DFT results

Ga2BN3 [Imm2] / r²SCAN / unit cell volume (12 atoms) 112.4 Å³
Zn4Hg4Se3S5 [#1] / LDA / unit cell volume 362.2 Å³ / number of formula units Z 1 / volume per atom 22.64 Å³
Ti4SnN2O [Amm2] / r²SCAN / unit cell volume (16 atoms) 192.2 Å³
Sn5Li2 [#127] / PBE+D3(BJ) / unit cell volume (14 atoms) 322.3 Å³
IrNiGe [P4/nmm] / AM05 / unit cell volume (6 atoms) 78.10 Å³
HfSc3P4 [#65] / r²SCAN / unit cell volume (Z = 2) 295.7 Å³
In19Mg [#123] / r²SCAN / unit cell volume (20 atoms) 517.8 Å³ / volume per atom 25.89 Å³
InHgCuTe3 [#8] / LDA / unit cell volume 368.1 Å³ / number of atoms in the cell 12
CuAu-type GaInP2 / LDA / unit cell volume (4 atoms) 88.04 Å³
Tc8N [#164] / r²SCAN / unit cell volume (Z = 1) 120.0 Å³ / volume per atom 13.33 Å³
Ni4Nb [#87] / HISS+SOC / unit cell volume 115.4 Å³ / number of atoms in the cell 10
gallium [#64] / MACE-MPA-0 (machine-learned potential) / unit cell volume (8 atoms) 162.0 Å³
VNbTi2Ta4B8 [#12] / PBEsol / unit cell volume (Z = 2) 365.9 Å³ / volume per atom 11.43 Å³
Sr3N2 [R-3] / r²SCAN / unit cell volume (hexagonal axes, Z = 6) 716.1 Å³
scheelite-type strontium tungstate / CHGNet 0.3.0 (machine-learned potential) / unit cell volume 367.1 Å³ / number of atoms in the cell 24
SnSTe [#216] / PET-OMAD-S (machine-learned potential) / unit cell volume (48 atoms) 1320 Å³
AGSe [#156] / MACE-MPA-0 (machine-learned potential) / unit cell volume 106.3 Å³ / number of atoms in the cell 4
Al2CuCoRu2 [#65] / MACE-MPA-0 (machine-learned potential) / unit cell volume 155.0 Å³ / number of atoms in the cell 12
GaCo2LiO4 [#12] / r²SCAN / unit cell volume 155.7 Å³ / number of atoms in the cell 16
Ru4Hf3N7 [#12] / PBEsol / unit cell volume (Z = 2) 289.9 Å³ / volume per atom 10.35 Å³
Ga3Mg [#221] / r²SCAN / unit cell volume 70.58 Å³ / number of formula units Z 1 / volume per atom 17.65 Å³
Rb3Sc2AlSb3H3 [R3] / r2SCAN+D3(BJ)-ATM / unit cell volume (hexagonal axes, 36 atoms) 1053 Å³
germanium monoxide [#31] / rev-vdW-DF2 / unit cell volume 64.21 Å³ / number of formula units Z 2
cubic calcium metagermanate perovskite [#221] / LDA / unit cell volume (Z = 1) 50.73 Å³